Formula  Symmetry  Method  Least pitch of two waveguides at 1550 nm [nm]
BeSnP2  I-42d  MPB, on r2SCAN with the gap of HSE06  1133